First-principles data

Compound	Symmetry	Functional	Result
TaMn$_{2}$LiO$_{6}$	P312, no. 149	r²SCAN	volume of the unit cell 214.0 Å³; number of formula units Z 2
Rb₃LiPa₂S₆	C2/m, No. 12	r2SCAN+rVV10	volume of the unit cell 663.8 Å³; number of formula units Z 2; volume per atom 27.66 Å³
Ni$_{4}$ZrHf$_{2}$Sb$_{4}$	I-42m, no. 121	GGA-PBEsol	volume of the unit cell (22 atoms) 429.2 Å³
Zn$_{3}$Be$_{3}$S$_{4}$Se$_{2}$	Cm, no. 8	GGA-PBE	volume of the unit cell (Z = 2) 438.3 Å³
PdPt₂I₆	P1̄, No. 2	r2SCAN+rVV10	volume of the unit cell (9 atoms) 291.5 Å³
PdCaO$_{3}$	P6$_{3}$mc, no. 186	GGA-PBEsol	volume of the unit cell 132.8 Å³; number of atoms in the cell 10
La3SnO6	R3	r²SCAN	volume of the unit cell (hexagonal axes, Z = 6) 1048 Å³
Sb	Pm-3m	DFT-LDA	volume of the unit cell 28.41 Å³; number of atoms in the cell 1
TaBiSr$_{2}$O$_{6}$	P4/mmm, no. 123	GGA-PBE	volume of the unit cell (10 atoms) 156.6 Å³
V2WMo2	R-3m	r²SCAN	volume of the unit cell (hexagonal axes, 15 atoms) 219.8 Å³
HfSSe	Pmn2$_{1}$, no. 31	r2SCAN+D3(BJ)	volume of the unit cell 289.9 Å³; number of formula units Z 4; volume per atom 24.16 Å³
NbTe2	P2/m	r2SCAN+rVV10	volume of the unit cell (12 atoms) 326.6 Å³
MgS	R3m, no. 160	GGA-PBEsol	volume of the unit cell (hexagonal axes) 405.6 Å³; number of formula units Z 9; volume per atom 22.53 Å³
SnBaO$_{3}$	R32, no. 155	GGA-PBE	volume of the unit cell (hexagonal axes, Z = 6) 495.5 Å³
GaAl3SbAs3	Amm2	GGA-PBEsol	volume of the unit cell 391.0 Å³; number of atoms in the cell 16
TaGaBa$_{4}$O$_{8}$	Cmmm, no. 65	r²SCAN	volume of the unit cell 439.0 Å³; number of atoms in the cell 28; volume per atom 15.68 Å³